Computed values

Formula, Symmetry, System, Functional, Remark, Result
BaLaAuTe₂Se, #63, free holes, r2SCAN with spin–orbit coupling, "The undoped crystal's own electrons and holes change the coefficient by 10 μV/K or more up to 10¹⁸ per cm³ at 900 K, and the second set's often at heavier doping and lower temperature too. Those values hang on the gap, and on giving electrons and holes the same relaxation time. r2SCAN usually makes a gap too narrow. HSE06 gives these bands a gap of 1.31 eV", (S²σ/τ)_max at T = 300 K 3.8 ×10¹⁰ W/(m K² s); (S²σ/τ)_max at T = 600 K 12 ×10¹⁰ W/(m K² s); (S²σ/τ)_max at T = 900 K 22 ×10¹⁰ W/(m K² s)
bismuth scandium sulfide BiScS₃, #161, n-type carriers, r2SCAN with spin–orbit coupling, "The undoped crystal's own electrons and holes change the coefficient by 10 μV/K or more up to 10¹⁸ per cm³ at 900 K, and the second set's often at heavier doping and lower temperature too. Those values hang on the gap, and on giving electrons and holes the same relaxation time. r2SCAN usually makes a gap too narrow. HSE06 gives these bands a gap of 1.61 eV", (S²σ/τ)_max at T = 300 K 5.4 ×10¹⁰ W/(m K² s); (S²σ/τ)_max at T = 600 K 13 ×10¹⁰ W/(m K² s); (S²σ/τ)_max at T = 900 K 18 ×10¹⁰ W/(m K² s)
lanthanum gold oxide LaAuO, #129, n-type carriers, r2SCAN with spin–orbit coupling, "The undoped crystal's own electrons and holes change the coefficient by 10 μV/K or more up to 10¹⁹ per cm³ at 600 K and up to 10¹⁹ at 900 K, and the second set's often at heavier doping and lower temperature too. Those values hang on the gap, and on giving electrons and holes the same relaxation time. r2SCAN usually makes a gap too narrow. HSE06 gives these bands a gap of 0.34 eV", (S²σ/τ)_max at T = 300 K 17 ×10¹⁰ W/(m K² s); (S²σ/τ)_max at T = 600 K 32 ×10¹⁰ W/(m K² s); (S²σ/τ)_max at T = 900 K 44 ×10¹⁰ W/(m K² s)
tantalum selenide TaSe₃, #11, n-type carriers, HSE06 with spin–orbit coupling, -, (S²σ/τ)_max at T = 300 K 3.0 ×10¹⁰ W/(m K² s); (S²σ/τ)_max at T = 600 K 5.7 ×10¹⁰ W/(m K² s); (S²σ/τ)_max at T = 900 K 5.6 ×10¹⁰ W/(m K² s)
Ca2Ti2SnO8, C2/m, holes, HSE06 with spin–orbit coupling, -, (S²σ/τ)_max at T = 300 K 18 ×10¹⁰ W/(m K² s); (S²σ/τ)_max at T = 600 K 30 ×10¹⁰ W/(m K² s); (S²σ/τ)_max at T = 900 K 33 ×10¹⁰ W/(m K² s)
Ca3AsCl3, Pm-3m, electrons, r2SCAN with spin–orbit coupling, -, (S²σ/τ)_max at T = 300 K 12 ×10¹⁰ W/(m K² s); (S²σ/τ)_max at T = 600 K 35 ×10¹⁰ W/(m K² s); (S²σ/τ)_max at T = 900 K 63 ×10¹⁰ W/(m K² s)
orthorhombic-I ZrO2, Pbca, electrons, HSE06 with spin–orbit coupling, -, (S²σ/τ)_max at T = 300 K 6.9 ×10¹⁰ W/(m K² s)
HfP2, Pnma, electrons, r2SCAN with spin–orbit coupling, "The undoped crystal's own electrons and holes change the coefficient by 10 μV/K or more up to 10²¹ per cm³ at 300 K, up to 10²¹ at 600 K and up to 10²¹ at 900 K, and the second set's often at heavier doping and lower temperature too. Those values hang on the overlap, and on giving electrons and holes the same relaxation time. r2SCAN can close a real gap. HSE06 gives these bands no gap", (S²σ/τ)_max at T = 300 K 0.59 ×10¹⁰ W/(m K² s); (S²σ/τ)_max at T = 600 K 3.4 ×10¹⁰ W/(m K² s); (S²σ/τ)_max at T = 900 K 8.8 ×10¹⁰ W/(m K² s)
Y₂Hf₂O₅S₂, #139, n-type carriers, HSE06 with spin–orbit coupling, -, (S²σ/τ)_max at T = 300 K 5.0 ×10¹⁰ W/(m K² s); (S²σ/τ)_max at T = 600 K 12 ×10¹⁰ W/(m K² s); (S²σ/τ)_max at T = 900 K 22 ×10¹⁰ W/(m K² s)
tetragonal BaSnF₄, -, n-type carriers, r2SCAN with spin–orbit coupling, -, (S²σ/τ)_max at T = 300 K 12 ×10¹⁰ W/(m K² s); (S²σ/τ)_max at T = 600 K 23 ×10¹⁰ W/(m K² s); (S²σ/τ)_max at T = 900 K 35 ×10¹⁰ W/(m K² s)
barium zirconium titanium oxide Ba₄Zr₃TiO₁₂, #123, free holes, r2SCAN with spin–orbit coupling, -, (S²σ/τ)_max at T = 300 K 20 ×10¹⁰ W/(m K² s); (S²σ/τ)_max at T = 600 K 36 ×10¹⁰ W/(m K² s); (S²σ/τ)_max at T = 900 K 50 ×10¹⁰ W/(m K² s)
bismuth indium oxide BiInO₃, #33, n-type carriers, HSE06 with spin–orbit coupling, -, (S²σ/τ)_max at T = 300 K 13 ×10¹⁰ W/(m K² s); (S²σ/τ)_max at T = 600 K 23 ×10¹⁰ W/(m K² s); (S²σ/τ)_max at T = 900 K 27 ×10¹⁰ W/(m K² s)
BeGeAs₂, #122, free holes, HSE06 with spin–orbit coupling, -, maximum power factor divided by relaxation time at 300 K with a Seebeck coefficient magnitude of at least 100 μV/K 6.2 ×10¹⁰ W/(m K² s); maximum power factor divided by relaxation time at 600 K with a Seebeck coefficient magnitude of at least 100 μV/K 25 ×10¹⁰ W/(m K² s); maximum power factor divided by relaxation time at 900 K with a Seebeck coefficient magnitude of at least 100 μV/K 54 ×10¹⁰ W/(m K² s)
hexagonal diamond Si, P63/mmc, holes, r2SCAN with spin–orbit coupling, "The undoped crystal's own electrons and holes change the coefficient by 10 μV/K or more up to 10¹⁸ per cm³ at 600 K and up to 10¹⁹ at 900 K, and the second set's often at heavier doping and lower temperature too. Those values, of which some even have their sign reversed, hang on the gap, and on giving electrons and holes the same relaxation time. r2SCAN usually makes a gap too narrow. HSE06 gives these bands a gap of 0.95 eV", (S²σ/τ)_max at T = 300 K 5.3 ×10¹⁰ W/(m K² s); (S²σ/τ)_max at T = 600 K 15 ×10¹⁰ W/(m K² s); (S²σ/τ)_max at T = 900 K 29 ×10¹⁰ W/(m K² s)
BaBe₂(BO₃)₂, #70, n-type carriers, HSE06 with spin–orbit coupling, -, maximum power factor divided by relaxation time at 300 K with a Seebeck coefficient magnitude of at least 100 μV/K 3.4 ×10¹⁰ W/(m K² s); maximum power factor divided by relaxation time at 600 K with a Seebeck coefficient magnitude of at least 100 μV/K 21 ×10¹⁰ W/(m K² s)
Ba3Zr2TiO9, P-3m1, holes, HSE06 with spin–orbit coupling, -, (S²σ/τ)_max at T = 300 K 35 ×10¹⁰ W/(m K² s); (S²σ/τ)_max at T = 600 K 60 ×10¹⁰ W/(m K² s); (S²σ/τ)_max at T = 900 K 75 ×10¹⁰ W/(m K² s)
zinc tin oxide Zn₂Sn₃O₈, #12, free holes, HSE06 with spin–orbit coupling, -, (S²σ/τ)_max at T = 300 K 22 ×10¹⁰ W/(m K² s); (S²σ/τ)_max at T = 600 K 39 ×10¹⁰ W/(m K² s); (S²σ/τ)_max at T = 900 K 44 ×10¹⁰ W/(m K² s)
Ca₃Ir(CN)₃, #176, free holes, HSE06 with spin–orbit coupling, -, (S²σ/τ)_max at T = 300 K 25 ×10¹⁰ W/(m K² s); (S²σ/τ)_max at T = 600 K 28 ×10¹⁰ W/(m K² s); (S²σ/τ)_max at T = 900 K 25 ×10¹⁰ W/(m K² s)
Sn2WO5, P21/c, electrons, r2SCAN with spin–orbit coupling, -, (S²σ/τ)_max at T = 300 K 5.2 ×10¹⁰ W/(m K² s); (S²σ/τ)_max at T = 600 K 6.5 ×10¹⁰ W/(m K² s); (S²σ/τ)_max at T = 900 K 6.5 ×10¹⁰ W/(m K² s)
CuInZrSeS2, Cmcm, holes, r2SCAN with spin–orbit coupling, "The undoped crystal's own electrons and holes change the coefficient by 10 μV/K or more up to 10¹⁸ per cm³ at 600 K and up to 10¹⁹ at 900 K, and the second set's often at heavier doping and lower temperature too. Those values hang on the gap, and on giving electrons and holes the same relaxation time. r2SCAN usually makes a gap too narrow", (S²σ/τ)_max at T = 300 K 10 ×10¹⁰ W/(m K² s); (S²σ/τ)_max at T = 600 K 25 ×10¹⁰ W/(m K² s); (S²σ/τ)_max at T = 900 K 38 ×10¹⁰ W/(m K² s)
MgZn3S4, I-42m, electrons, r2SCAN with spin–orbit coupling, -, (S²σ/τ)_max at T = 300 K 1.9 ×10¹⁰ W/(m K² s); (S²σ/τ)_max at T = 600 K 5.2 ×10¹⁰ W/(m K² s); (S²σ/τ)_max at T = 900 K 9.3 ×10¹⁰ W/(m K² s)
(H₃O)₂ZrF₆, #15, n-type carriers, HSE06 with spin–orbit coupling, "The electrons are so heavy that they may hop rather than move in bands, which the calculation assumes", (S²σ/τ)_max at T = 300 K 3.6 ×10¹⁰ W/(m K² s); (S²σ/τ)_max at T = 600 K 3.9 ×10¹⁰ W/(m K² s); (S²σ/τ)_max at T = 900 K 3.4 ×10¹⁰ W/(m K² s)
Ag2HgGeO4, Fmm2, holes, r2SCAN with spin–orbit coupling, "The undoped crystal's own electrons and holes change the coefficient by 10 μV/K or more up to 10²¹ per cm³ at 300 K, up to 10²¹ at 600 K and up to 10²¹ at 900 K, and the second set's often at heavier doping and lower temperature too. Those values, of which some even have their sign reversed, hang on the overlap, and on giving electrons and holes the same relaxation time. r2SCAN can close a real gap. HSE06 gives these bands a gap of 0.81 eV", (S²σ/τ)_max at T = 300 K 7.0 ×10¹⁰ W/(m K² s); (S²σ/τ)_max at T = 600 K 3.3 ×10¹⁰ W/(m K² s); (S²σ/τ)_max at T = 900 K 0.078 ×10¹⁰ W/(m K² s)
usovite (Ba₂CaMgAl₂F₁₄), -, n-type carriers, HSE06 with spin–orbit coupling, -, (S²σ/τ)_max at T = 300 K 2.9 ×10¹⁰ W/(m K² s); (S²σ/τ)_max at T = 600 K 8.3 ×10¹⁰ W/(m K² s); (S²σ/τ)_max at T = 900 K 14 ×10¹⁰ W/(m K² s)